Computed values

HSE06 predicts that a Mg-on-Sr antisite defect in strontium magnesium molybdate (#87) has a transition level above valence band (+2/0) of 0.92 eV and a transition level below conduction band (+2/0) of 2.63 eV. HSE06 predicts that interstitial Na in cubic antiperovskite Na3OCl has a transition level above valence band (+1/0) of 3.56 eV and a transition level below conduction band (+1/0) of 0.03 eV. HSE06 gives the H–N complex (H_{i}–N_{O}) in corundum (alumina) (remark: N_O–H_i(+4) may not be converged; the host may rearrange around N_O–H_i(+4)) a transition level above valence band (+4/+2) of 0.63 eV and a transition level below conduction band (+4/+2) of 7.48 eV. HSE06 gives a Ca monovacancy in Ca2 Ge3 O8 (#12) a transition level above valence band (+3/+2) of 0.08 eV, a transition level below conduction band (+3/+2) of 4.98 eV, a transition level above valence band (+2/+1) of 1.43 eV, a transition level below conduction band (+2/+1) of 3.63 eV, a transition level above valence band (-1/-2) of 1.55 eV and a transition level below conduction band (-1/-2) of 3.51 eV.